DFT results

Q: What does HSE06 give for a defect pair of a phosphorus dopant on a nitrogen site and a germanium dopant on a gallium site in wurtzite GaN (P6_3mc, hexagonal)?
A: The total magnetic moment in charge state +1 is 0 Bohr magnetons.

Q: What does HSE06 give for a defect pair of the silicon vacancy and an aluminum dopant on a silicon site in 3C-SiC (F-43m, cubic) (remark: Al_Si–v_Si(+1) can rearrange into a lower defect; Al_Si–v_Si can rearrange into a lower defect)?
A: The total magnetic moment in charge state +1 is 0 Bohr magnetons.

Q: What does HSE06 give for a defect pair of a titanium dopant on a hafnium site and a silicon dopant on a hafnium site in monoclinic HfO2 (P2_1/c, monoclinic)?
A: The total magnetic moment in charge state +1 is 1 Bohr magnetons, the total magnetic moment in charge state 0 is 0 Bohr magnetons and the total magnetic moment in charge state -1 is 1 Bohr magnetons.

Task: estimate the HSE06 result for a defect pair of an antimony dopant on a tin site and a nitrogen dopant on an oxygen site in rutile SnO2.
Answer: total magnetic moment in charge state +1 1 Bohr magnetons and total magnetic moment in charge state 0 0 Bohr magnetons

Q: What does HSE06 give for a defect pair of the zirconium vacancy and a germanium dopant on a zirconium site in monoclinic ZrO2 (P2_1/c, monoclinic) (remark: Ge_Zr–v_Zr(-4) may not be converged)?
A: The total magnetic moment in charge state -4 is 0 Bohr magnetons.

Task: estimate the HSE06 result for a defect pair of interstitial hydrogen and a carbon dopant on an oxygen site in c-In2O3.
Answer: total magnetic moment in charge state +1 0 Bohr magnetons and total magnetic moment in charge state -1 0 Bohr magnetons

Task: estimate the HSE06 result for a defect pair of a fluorine interstitial and the calcium vacancy in CaF2 (Fm-3m, cubic) (remark: the host may rearrange around v_Ca–F_i(+2)).
Answer: total magnetic moment in charge state +2 1 Bohr magnetons

Q: What does HSE06 give for a defect pair of an aluminum dopant on a zinc site and a silver dopant on a zinc site in zinc blende ZnS (F-43m, cubic)?
A: The total magnetic moment in charge state +1 is 1 Bohr magnetons and the total magnetic moment in charge state 0 is 0 Bohr magnetons.